Computed values

crystal	symmetry	method	result
intermetallic MoGaAl	Cmcm	HSE	unit-cell volume 178.9 Å³; number of formula units Z 4
intermetallic Ni5In3	Cmmm	GGA-PBEsol	cell volume V (Z = 2) 219.7 Å³; volume per atom 13.73 Å³
HfMoN2	P-6m2	PET-OMat-S (machine-learned potential)	volume of the unit cell (Z = 1) 42.99 Å³
Mg2CdZnO4 (magnesium cadmium zinc oxide)	I-42m	r2SCAN+D3(BJ)-ATM	unit cell volume 203.2 Å³; number of formula units Z 2
B2 ruthenium monoaluminide	Pm-3m	r²SCAN	conventional cell volume 26.53 Å³; number of atoms in the cell 2
CsMoBr3 (cesium molybdenum bromide)	C2/c	r2SCAN+U	unit cell volume (Z = 4) 722.8 Å³
Mg2CdSTe2	C222	GGA-PBEsol	unit cell volume (12 atoms) 317.1 Å³
TeSe	P1	PET-OMAD-S (machine-learned potential)	unit cell volume (Z = 3) 164.9 Å³
MgHgI4	P-4m2	PBE+D3(BJ)	volume of the unit cell 239.1 Å³; number of atoms in the cell 6
TiMoN2 (titanium molybdenum nitride)	R-3m	r²SCAN	volume of the unit cell (hexagonal axes) 117.5 Å³; number of formula units Z 3
CsCaTiF6 (cesium calcium titanium fluoride)	C2/m	r2SCAN+U	unit-cell volume (36 atoms) 660.6 Å³; volume per atom 18.35 Å³
Y2ScGe2 (yttrium scandium germanide)	P4/mbm	SevenNet-0 (machine-learned potential)	cell volume 232.8 Å³; number of formula units Z 2